Computed values

- Zn5MgS6 [P3m1, #156]: r²SCAN cell volume V (12 atoms) 241.0 Å³
- Sc2La2SrO7 [P42/mnm, #136]: HSE cell volume V (48 atoms) 680.6 Å³
- NbMn6AlC2 [Fm-3m]: r²SCAN cell volume V (Z = 4) 495.2 Å³
- In2Ni21P6 [Fm-3m, #225]: r²SCAN cell volume V 1331 Å³, number of atoms in the cell 116